Simulation summary

Crystal & Space group & Functional & Result \\
\hline
Mg3 Rh5 Si2 & P4/mbm & DFT (r2SCAN) & N_4d(E$_F$) of Rh in states/(eV·Rh atom) 0.37; N_3p(E$_F$) of Si in states/(eV·Si atom) 0.27 \\
Sc5Pd9Si7 & P-6 & DFT (r2SCAN) & V/N 15.9 Å³ per atom \\